We ran r2SCAN+U on a random alloy of Ni$_{1.833}$Zn$_{1.167}$V$_{2}$O$_{8}$ (space group Cmce, no. 64) and found that its E$_{form}$ is -1.97 eV per atom.
We ran r2SCAN, from the optical spectrum on Nb$_{2}$RuB$_{2}$ (space group P4/mnc, no. 128) and found that its Drude plasma frequency is 3.10 eV.
When P42/mnm MgTa2O6(100) on P4/nmm PbBrF(001) is calculated with r2SCAN+rVV10, the interface separation energy is 0.29 J/m^2, the shortest interfacial contact distance is 2.35 Å and the dipole-induced potential shift at the interface is 0.31 eV.
When perovskite YGaO3 (space group Pnma) is calculated with r²SCAN, the Frohlich parameter (hole) is 4.4 and the Fröhlich coupling constant α$_{e}$ is 1.7.
When LaAu10Zn2 (space group Fmmm) is calculated with r²SCAN, the density of states at the Fermi level with spin-orbit coupling is 0.28 per eV per atom.
When W (ε_[111] = -2.25%, uniaxial) is calculated with SCAN+rVV10 (remark: doubtful), the strain energy E$_{s}$ is 11.68 meV per atom.
We ran PET-OMat-S (machine-learned potential) on BeAg2SnTe4 (space group #121) and found that its E$_{form}$ is -0.18 eV per atom.
When Hf$_{2}$ZrPd$_{4}$Ge$_{2}$Si$_{2}$ (space group Immm, no. 71) is calculated with GGA-PBEsol, the a-axis lattice constant is 3.960 Å, the cell length b is 6.777 Å, the c lattice constant is 13.16 Å, the mass density is 10.11 g/cm³ and the mean NN distance is 2.560 Å.